Calculated properties

Within r2SCAN+SOC, Ta3AlC2 in P63/mmc (remark: The undoped crystal's own electrons and holes change the coefficient by 10 μV/K or more up to 10²⁰ per cm³ at 300 K, up to 10²¹ at 600 K and up to 10²¹ at 900 K, and the second set's often at heavier doping and lower temperature too. Those values, of which some even have their sign reversed, hang on the overlap, and on giving electrons and holes the same relaxation time. r2SCAN can close a real gap. HSE06 gives these bands no gap) is found to have a thermoelectric power of the undoped crystal parallel to the a axis at room temperature of -21 μV K⁻¹, a thermoelectric power of the undoped crystal parallel to the a axis at 600 K of -21 μV K⁻¹ and a thermoelectric power of the undoped crystal parallel to the a axis at 900 K of -17 μV K⁻¹.
Within r2SCAN, BiPd4Ca in No. 216 is found to have a formation energy per atom of -0.42 eV per atom.
MoTi2C in No. 12 was studied in rev-vdW-DF2, where its minimum optical phonon frequency ω_min at the Γ point (imaginary modes negative) equals 121.5 1/cm.
Within r2SCAN, B20 RuGe in P213 (+1.5% uniaxial strain along [001]) is found to have an atomic volume of 14.4 Å³/atom.
aluminum antimonide in No. 136 was studied in HSE06, where its calculated smallest direct gap equals 1.53 eV, its calculated band gap with SOC equals 1.13 eV and its calculated E_g^dir (with SOC) equals 1.30 eV. When AlSb (F-43m) is measured, the band gap is 1.65 eV (indirect). When AlSb (phase not stated) is measured, the smallest direct gap is 2.3 eV (298 K, at zone centre).
N-type carriers in Sr6YRhB6O18 in No. 148 was studied in r2SCAN+SOC (remark: The electrons are so heavy that they may hop rather than move in bands, which the calculation assumes), where its maximum S²σ/τ at room temperature equals 6.5 ×10¹⁰ W/(m K² s), its maximum S²σ/τ at 600 K equals 5.0 ×10¹⁰ W/(m K² s) and its maximum S²σ/τ at 900 K equals 3.7 ×10¹⁰ W/(m K² s).
ordered Sc0.625Ga0.375N in No. 71 was studied in PET-OMAD-S (machine-learned potential), where its minimum optical phonon frequency ω_min at the Γ point (imaginary modes negative) equals 94.79 1/cm.
Ag2CdSnTe2Se2 in Fmm2 was studied in r2SCAN+rVV10, where its atomic volume equals 30.3 Å³/atom.
Zn2HfSc3 in No. 123 was studied in r2SCAN, where its atomic volume equals 20.1 Å³/atom.
Within r2SCAN, Ta5Ca3O15 in No. 127 is found to have a crystallographic density D_x of 7.05 g/cc, an E_hull (compound itself excluded from the hull) of 102 meV/atom, a cohesive energy (E_coh) of 7.02 eV per atom and a density of states at the Fermi level of 0.11 per eV per atom.
Within r2SCAN, Mo4W2Nb3 in No. 164 is found to have a minimum niobium–molybdenum bond distance d_min of 2.74 Å and a minimum tungsten–molybdenum bond distance d_min of 2.74 Å.
Al5Ni2Pt2Ru in No. 99 was studied in HSE06, where its calculated bandgap energy equals 0.00 eV.
Within r2SCAN, ZnAuMg2Sr in No. 107 is found to have a Fermi-level density of states of 0.56 per eV per atom.
Within r2SCAN, Y8CP3S4 in No. 166 is found to have a width of the hyperbolic region of 0.00 eV and a mean interband ε″ (800–2500 nm) of 3.1.
Within r2SCAN+rVV10, ordered Hf0.5Zr0.5S2 in No. 10 (uniaxially strained by -3% along [010]) is found to have a ΔE vs. the undeformed cell of 9.495 meV/atom and a uniaxial stress σ (positive in tension) of -4.530 GPa.
Within r2SCAN, Tl2Zr(PO4)2 in P-3 is found to have an E_above_hull of 16 meV/atom, a cohesive energy (E_coh) of 5.49 eV per atom, a crystallographic density D_x of 5.19 g/cc and a formation energy with SOC of -2.438 eV per atom.
ordered Sr0.5Ca0.5MgSi in No. 164 was studied in r2SCAN, where its principal EFG component V_zz at the Si site equals 0.92 ×10²¹ V/m² and its asymmetry parameter of the electric field gradient at Si equals 0.00.
Within r2SCAN with HSE06 band edges, interstitial Ag in Ag6Mo10O33 in P-1 (remark: further charges may be stable) is found to have a number of unpaired electrons in the +1 charge state of 0.00 and a number of unpaired electrons in the 0 charge state of 1.
Within LDA+SOC, Sc2HfInC in P4/mmm (+0.5% uniaxial strain along [110]) is found to have a calculated bandgap energy of 0.00 eV.
Within r2SCAN+rVV10 with HSE06 band edges, arsenic-site selenium (Se_As) in SrAs in No. 189 (4h position, fractional coordinates 1/3, 2/3, 0.21, in the growth environment where the defect forms most easily) (remark: further charges may be stable) is found to have a charge-state +1 formation energy (E_F at the VB maximum) of 1.14 eV, a charge-state 0 formation energy (E_F at the VB maximum) of 0.91 eV and a charge-state -1 formation energy (E_F at the VB maximum) of 1.14 eV.
alpha-oxygen in No. 12 (P = 6 GPa) was studied in r2SCAN+D3(BJ), where its largest single-site spin moment (m_max) equals 0.658 μB.
Within r2SCAN, ordered In0.5Al0.5P in No. 122 (300 K) is found to have a wavenumber below which vibrational modes carry 50% of the heat current of 41 1/cm and a wavenumber below which vibrational modes carry 90% of the heat current of 92 1/cm.
Strontium-site lithium (Li_Sr) in SrVO5SeF in No. 61 (under the most favorable growth conditions for the defect) was studied in r2SCAN with HSE06 band edges (remark: further charges may be stable), where its charge-state +1 formation energy (E_F at the VB maximum) equals 0.93 eV and its charge-state -1 formation energy (E_F at the VB maximum) equals 3.42 eV.
Ga2TeS in P-3m1 (P-3m1 order with 17% unlike pairs) was studied in LDA, where its atomic volume equals 24.7 Å³/atom.